{"compound": "double perovskite barium zinc tungstate", "method": "GGA-PBE", "volume of the unit cell [Å³]": 550.8, "number of formula units Z": 4, "volume per atom [Å³]": 13.77}